First-principles data

We ran r2SCAN on Cu2MoB4 (Immm) (+0.75% uniaxial strain along [010]) and found that its longest Cu bond length in the first coordination shell is 2.325 Å and its ⟨ε⊥⟩ is -0.198 %.